Simulation summary

With r²SCAN, we obtain for Nd2O2S in P-3m1 (remark: doubtful: the cell isn't fully relaxed) a unit-cell volume of 91.56 Å³ and a number of atoms in the cell of 5. Calculations on cubic Pd₂CuSb in Fm3̄m with r²SCAN yield a conventional cell volume (Z = 4) of 251.8 Å³. Calculations on Ag2CuAsSe4 in I-4 with r²SCAN yield a cell volume V of 389.1 Å³, a number of atoms in the cell of 16 and a volume per atom of 24.32 Å³. With r²SCAN+rVV10, we obtain for tetragonal Hg₂SnGeAs₄ in I4̄ a cell volume V of 424.3 Å³ and a number of formula units Z of 2. With PBEsol, we obtain for monoclinic Zn₂PCl₂ in C2/m a cell volume (Z = 4) of 406.6 Å³. Calculations on monoclinic Be₂ZnSe₃ in Cc with PBEsol+D3(BJ) yield a cell volume V (24 atoms) of 433.3 Å³. With revPBE, we obtain for Si in Pm-3m a conventional cell volume (1 atom) of 16.40 Å³. With HSE03, we obtain for tetragonal Sc₂ZrZnC in P4/mmm a unit cell volume (Z = 1) of 90.65 Å³. With RPBE, we obtain for MgCdPCl in Pmm2 a volume of the unit cell (4 atoms) of 115.7 Å³. Calculations on triclinic Sc₇Hf₁₂TiMo₄N₂₄ in P1 with r²SCAN yield a conventional cell volume of 535.7 Å³, a number of formula units Z of 1 and a volume per atom of 11.16 Å³. Calculations on hexagonal LaNiZn in P6̄2m with MACE-MPA-0 (machine-learned potential) yield a cell volume of 180.1 Å³ and a number of atoms in the cell of 9. With r²SCAN, we obtain for Al2CS in R-3m a conventional cell volume (hexagonal axes) of 144.0 Å³, a number of formula units Z of 3 and a volume per atom of 12.00 Å³. With PBEsol, we obtain for FeB-type LaSi a cell volume V of 198.1 Å³, a number of atoms in the cell of 8 and a volume per atom of 24.76 Å³. Calculations on WNi6Cu5 in Cmmm with PBEsol yield a unit-cell volume (24 atoms) of 267.9 Å³. Calculations on monoclinic CdPb₂SnS₄ in C2/m with PBEsol yield a unit cell volume of 378.5 Å³ and a number of formula units Z of 2. With LDA, we obtain for tetragonal Sr₂TiMnO₆ in P4/mmm (remark: not the ground state) a volume of the unit cell of 110.2 Å³ and a number of atoms in the cell of 10. Calculations on monoclinic NbMoAs₄ in Cm with r²SCAN yield a conventional cell volume of 211.3 Å³ and a number of atoms in the cell of 12. With r²SCAN+U, we obtain for cubic BaCo₄TcO₇ in F4̄3m a unit cell volume of 653.1 Å³ and a number of formula units Z of 4. With r²SCAN, we obtain for tetragonal ordered Hf₀.₇₅Zr₀.₂₅O₂ in I4̄2m a cell volume V of 267.6 Å³ and a number of atoms in the cell of 24. Calculations on LaGeSi in Imma with r²SCAN yield a volume of the unit cell of 274.9 Å³ and a number of atoms in the cell of 12. With PET-MAD-S 1.6 (machine-learned potential), we obtain for orthorhombic InS a unit-cell volume of 197.9 Å³ and a number of formula units Z of 4. With PBE, we obtain for cubic Cs₂TiMoN₄ in F4̄3m a cell volume V (Z = 4) of 660.2 Å³. Calculations on orthorhombic K₂PtSe₂ in Immm with r²SCAN yield a unit cell volume (Z = 2) of 270.7 Å³. Calculations on monoclinic Li₂VO₃(OH) in P2₁ with r²SCAN+D4 yield a cell volume V (Z = 4) of 325.4 Å³.